Computed values

Q: What does r²SCAN+rVV10 give for Cs2US2F2 (C2/m)?
A: The atomic volume is 28 Å^3/atom.